DFT results

According to r²SCAN, YNi2Zn4 (space group P42/mnm) has a Drude plasma energy ħΩ_p of 4.83 eV, an rms electron group velocity at EF of 5.68 ×10⁵ m/s, a resistivity–mean free path product (ρλ) of 12.7 ×10⁻¹⁶ Ω m², a ħω_p,min of 4.36 eV, a plasma frequency along the direction where it is highest of 5.67 eV and a resistivity–mean free path product along the best axis of 9.91 ×10⁻¹⁶ Ω m².
According to r²SCAN, SrMg5Zn3 (space group Cmcm) has a Drude plasma energy ħΩ_p of 4.26 eV, an rms electron group velocity at EF of 6.64 ×10⁵ m/s, a resistivity–mean free path product (ρλ) of 19.3 ×10⁻¹⁶ Ω m², a ħω_p,min of 3.60 eV, a plasma frequency along the direction where it is highest of 5.11 eV and a resistivity–mean free path product along the best axis of 14.0 ×10⁻¹⁶ Ω m².
According to r²SCAN, Ni6RhPd (space group P4/mmm) has a Drude plasma energy ħΩ_p of 6.12 eV, an rms electron group velocity at EF of 3.99 ×10⁵ m/s, a resistivity–mean free path product (ρλ) of 6.86 ×10⁻¹⁶ Ω m², a ħω_p,min of 5.95 eV, a plasma frequency along the direction where it is highest of 6.20 eV and a resistivity–mean free path product along the best axis of 6.43 ×10⁻¹⁶ Ω m².
According to r²SCAN, Sr3Pd2O5 (space group Immm) has a Drude plasma energy ħΩ_p of 0.36 eV, an rms electron group velocity at EF of 1.45 ×10⁵ m/s, a resistivity–mean free path product (ρλ) of 669 ×10⁻¹⁶ Ω m², a ħω_p,min of 0.14 eV, a plasma frequency along the direction where it is highest of 0.58 eV and a resistivity–mean free path product along the best axis of 287 ×10⁻¹⁶ Ω m².
At the r²SCAN level, V12PdSi3 (space group Pmmm) shows a Drude plasma energy ħΩ_p of 2.13 eV, an rms electron group velocity at EF of 1.51 ×10⁵ m/s, a resistivity–mean free path product (ρλ) of 18.6 ×10⁻¹⁶ Ω m², a ħω_p,min of 2.04 eV, a plasma frequency along the direction where it is highest of 2.19 eV and a resistivity–mean free path product along the best axis of 18.2 ×10⁻¹⁶ Ω m².
According to r²SCAN, SrCu2Sb2 (space group P4/nmm) has a Drude plasma energy ħΩ_p of 4.71 eV, an rms electron group velocity at EF of 8.03 ×10⁵ m/s, a resistivity–mean free path product (ρλ) of 19.4 ×10⁻¹⁶ Ω m², a ħω_p,min of 2.41 eV, a plasma frequency along the direction where it is highest of 5.51 eV and a resistivity–mean free path product along the best axis of 14.7 ×10⁻¹⁶ Ω m².
At the r²SCAN level, Cu8TeS5 (space group F-43m) shows a Drude plasma energy ħΩ_p of 1.93 eV, an rms electron group velocity at EF of 3.19 ×10⁵ m/s and a resistivity–mean free path product (ρλ) of 46.9 ×10⁻¹⁶ Ω m².
According to r²SCAN, U2Co21B6 (space group Fm-3m) has a Drude plasma energy ħΩ_p of 2.19 eV, an rms electron group velocity at EF of 1.50 ×10⁵ m/s, a resistivity–mean free path product (ρλ) of 20.1 ×10⁻¹⁶ Ω m² and a degree of transport spin polarisation of 22 %.
At the r²SCAN level, Sc4ZrPt5 (space group P4/mmm) shows a Drude plasma energy ħΩ_p of 6.32 eV, an rms electron group velocity at EF of 6.41 ×10⁵ m/s, a resistivity–mean free path product (ρλ) of 8.32 ×10⁻¹⁶ Ω m², a ħω_p,min of 5.48 eV, a plasma frequency along the direction where it is highest of 6.70 eV and a resistivity–mean free path product along the best axis of 7.42 ×10⁻¹⁶ Ω m².
According to r²SCAN, ZrPd2Ag (space group Pmmn) has a Drude plasma energy ħΩ_p of 4.62 eV, an rms electron group velocity at EF of 5.72 ×10⁵ m/s, a resistivity–mean free path product (ρλ) of 13.9 ×10⁻¹⁶ Ω m², a ħω_p,min of 3.51 eV, a plasma frequency along the direction where it is highest of 5.12 eV and a resistivity–mean free path product along the best axis of 11.3 ×10⁻¹⁶ Ω m².
At the r²SCAN+rVV10 level, LaMgSb2 (space group P4/nmm) shows a Drude plasma energy ħΩ_p of 3.60 eV, an rms electron group velocity at EF of 6.24 ×10⁵ m/s, a resistivity–mean free path product (ρλ) of 26.1 ×10⁻¹⁶ Ω m², a ħω_p,min of 2.33 eV, a plasma frequency along the direction where it is highest of 4.10 eV and a resistivity–mean free path product along the best axis of 21.8 ×10⁻¹⁶ Ω m².
At the r²SCAN level, La2Zn2N3 (space group C2/m) shows a Drude plasma energy ħΩ_p of 2.85 eV, an rms electron group velocity at EF of 5.64 ×10⁵ m/s, a resistivity–mean free path product (ρλ) of 35.0 ×10⁻¹⁶ Ω m², a ħω_p,min of 1.43 eV, a plasma frequency along the direction where it is highest of 4.44 eV and a resistivity–mean free path product along the best axis of 14.6 ×10⁻¹⁶ Ω m².
According to r²SCAN, scandium (Sc) (space group P63/mmc) has a Drude plasma energy ħΩ_p of 2.72 eV, an rms electron group velocity at EF of 2.61 ×10⁵ m/s, a resistivity–mean free path product (ρλ) of 17.6 ×10⁻¹⁶ Ω m², a ħω_p,min of 2.05 eV, a plasma frequency along the direction where it is highest of 3.00 eV and a resistivity–mean free path product along the best axis of 14.9 ×10⁻¹⁶ Ω m².
According to r²SCAN, Rh2Al (space group Pnma) has a Drude plasma energy ħΩ_p of 3.42 eV, an rms electron group velocity at EF of 3.23 ×10⁵ m/s, a resistivity–mean free path product (ρλ) of 14.5 ×10⁻¹⁶ Ω m², a ħω_p,min of 2.56 eV, a plasma frequency along the direction where it is highest of 4.04 eV and a resistivity–mean free path product along the best axis of 10.8 ×10⁻¹⁶ Ω m².
At the r²SCAN level, Sr7Ca (space group Fm-3m) shows a Drude plasma energy ħΩ_p of 3.30 eV, an rms electron group velocity at EF of 5.85 ×10⁵ m/s, a resistivity–mean free path product (ρλ) of 27.1 ×10⁻¹⁶ Ω m² and a degree of transport spin polarisation of 12 %.
According to r²SCAN, La2CoPt3As4 (space group P-4m2) has a Drude plasma energy ħΩ_p of 3.18 eV, an rms electron group velocity at EF of 5.91 ×10⁵ m/s, a resistivity–mean free path product (ρλ) of 30.9 ×10⁻¹⁶ Ω m², a ħω_p,min of 2.23 eV, a plasma frequency along the direction where it is highest of 3.56 eV and a resistivity–mean free path product along the best axis of 24.6 ×10⁻¹⁶ Ω m².
At the r²SCAN level, Ta6VRu5 (space group Cmmm) shows a Drude plasma energy ħΩ_p of 3.81 eV, an rms electron group velocity at EF of 3.65 ×10⁵ m/s, a resistivity–mean free path product (ρλ) of 13.8 ×10⁻¹⁶ Ω m², a ħω_p,min of 3.08 eV, a plasma frequency along the direction where it is highest of 4.41 eV and a resistivity–mean free path product along the best axis of 10.3 ×10⁻¹⁶ Ω m².
At the r²SCAN level, Sc4SnC2S (space group P-6m2) shows a Drude plasma energy ħΩ_p of 3.69 eV, an rms electron group velocity at EF of 6.80 ×10⁵ m/s, a resistivity–mean free path product (ρλ) of 28.3 ×10⁻¹⁶ Ω m², a ħω_p,min of 0.25 eV, a plasma frequency along the direction where it is highest of 4.52 eV and a resistivity–mean free path product along the best axis of 18.9 ×10⁻¹⁶ Ω m².
At the r²SCAN level, LaFeRuP2 (space group I-4m2) shows a Drude plasma energy ħΩ_p of 3.27 eV, an rms electron group velocity at EF of 3.05 ×10⁵ m/s, a resistivity–mean free path product (ρλ) of 15.7 ×10⁻¹⁶ Ω m², a ħω_p,min of 3.08 eV, a plasma frequency along the direction where it is highest of 3.61 eV and a resistivity–mean free path product along the best axis of 12.1 ×10⁻¹⁶ Ω m².
According to r²SCAN, WPt6Cu5 (space group Cmmm) has a Drude plasma energy ħΩ_p of 4.25 eV, an rms electron group velocity at EF of 4.47 ×10⁵ m/s, a resistivity–mean free path product (ρλ) of 13.8 ×10⁻¹⁶ Ω m², a ħω_p,min of 3.76 eV, a plasma frequency along the direction where it is highest of 4.57 eV and a resistivity–mean free path product along the best axis of 11.9 ×10⁻¹⁶ Ω m².
According to r²SCAN, ZrPd8Bi2 (space group P-1) has a Drude plasma energy ħΩ_p of 3.50 eV, an rms electron group velocity at EF of 4.15 ×10⁵ m/s, a resistivity–mean free path product (ρλ) of 18.4 ×10⁻¹⁶ Ω m², a ħω_p,min of 3.17 eV, a plasma frequency along the direction where it is highest of 3.90 eV and a resistivity–mean free path product along the best axis of 15.5 ×10⁻¹⁶ Ω m².
At the r²SCAN level, SrYMgIn (space group F-43m) shows a Drude plasma energy ħΩ_p of 2.94 eV, an rms electron group velocity at EF of 4.13 ×10⁵ m/s and a resistivity–mean free path product (ρλ) of 25.6 ×10⁻¹⁶ Ω m².
According to r²SCAN, Ca4InAl (space group C2/c) has a Drude plasma energy ħΩ_p of 2.52 eV, an rms electron group velocity at EF of 4.52 ×10⁵ m/s, a resistivity–mean free path product (ρλ) of 40.2 ×10⁻¹⁶ Ω m², a ħω_p,min of 0.67 eV, a plasma frequency along the direction where it is highest of 4.25 eV and a resistivity–mean free path product along the best axis of 14.7 ×10⁻¹⁶ Ω m².
At the r²SCAN level, Pt9Ga2Sn (space group P4/mmm) shows a Drude plasma energy ħΩ_p of 2.66 eV, an rms electron group velocity at EF of 2.83 ×10⁵ m/s, a resistivity–mean free path product (ρλ) of 21.2 ×10⁻¹⁶ Ω m², a ħω_p,min of 1.88 eV, a plasma frequency along the direction where it is highest of 2.98 eV and a resistivity–mean free path product along the best axis of 17.5 ×10⁻¹⁶ Ω m².
According to r²SCAN, BaAuSn4 (space group Cmcm) has a Drude plasma energy ħΩ_p of 4.38 eV, an rms electron group velocity at EF of 6.78 ×10⁵ m/s, a resistivity–mean free path product (ρλ) of 18.8 ×10⁻¹⁶ Ω m², a ħω_p,min of 2.52 eV, a plasma frequency along the direction where it is highest of 5.25 eV and a resistivity–mean free path product along the best axis of 13.6 ×10⁻¹⁶ Ω m².
At the r²SCAN level, Sc5O (space group C2/c) shows a Drude plasma energy ħΩ_p of 1.37 eV, an rms electron group velocity at EF of 1.39 ×10⁵ m/s, a resistivity–mean free path product (ρλ) of 38.9 ×10⁻¹⁶ Ω m², a ħω_p,min of 1.16 eV, a plasma frequency along the direction where it is highest of 1.61 eV and a resistivity–mean free path product along the best axis of 29.3 ×10⁻¹⁶ Ω m².
According to r²SCAN, FeNi14Pd (space group Amm2) has a Drude plasma energy ħΩ_p of 5.62 eV, an rms electron group velocity at EF of 3.55 ×10⁵ m/s, a resistivity–mean free path product (ρλ) of 8.40 ×10⁻¹⁶ Ω m², a ħω_p,min of 5.40 eV, a plasma frequency along the direction where it is highest of 5.78 eV and a resistivity–mean free path product along the best axis of 8.10 ×10⁻¹⁶ Ω m².
According to r²SCAN, Y8GeAs4S3 (space group R-3m) has a Drude plasma energy ħΩ_p of 3.68 eV, an rms electron group velocity at EF of 7.50 ×10⁵ m/s, a resistivity–mean free path product (ρλ) of 27.4 ×10⁻¹⁶ Ω m², a ħω_p,min of 3.66 eV, a plasma frequency along the direction where it is highest of 3.68 eV and a resistivity–mean free path product along the best axis of 27.3 ×10⁻¹⁶ Ω m².
At the r²SCAN level, Sr3ZnSn2 (space group Pnma) shows a Drude plasma energy ħΩ_p of 1.32 eV, an rms electron group velocity at EF of 2.43 ×10⁵ m/s, a resistivity–mean free path product (ρλ) of 84.3 ×10⁻¹⁶ Ω m², a ħω_p,min of 0.51 eV, a plasma frequency along the direction where it is highest of 2.16 eV and a resistivity–mean free path product along the best axis of 36.2 ×10⁻¹⁶ Ω m².
According to r²SCAN, ErAu2 (space group I4/mmm) has a Drude plasma energy ħΩ_p of 5.18 eV, an rms electron group velocity at EF of 8.04 ×10⁵ m/s, a resistivity–mean free path product (ρλ) of 15.5 ×10⁻¹⁶ Ω m², a ħω_p,min of 5.10 eV, a plasma frequency along the direction where it is highest of 5.35 eV and a resistivity–mean free path product along the best axis of 13.7 ×10⁻¹⁶ Ω m².
According to r²SCAN, Na3RhPu3S8 (space group R-3m) has a Drude plasma energy ħΩ_p of 0.34 eV, an rms electron group velocity at EF of 0.43 ×10⁵ m/s, a resistivity–mean free path product (ρλ) of 283 ×10⁻¹⁶ Ω m², a ħω_p,min of 0.04 eV, a plasma frequency along the direction where it is highest of 0.41 eV and a resistivity–mean free path product along the best axis of 193 ×10⁻¹⁶ Ω m².
According to r²SCAN+rVV10, La3SiBr3 (space group I4132) has a Drude plasma energy ħΩ_p of 1.65 eV, an rms electron group velocity at EF of 2.94 ×10⁵ m/s and a resistivity–mean free path product (ρλ) of 57.0 ×10⁻¹⁶ Ω m².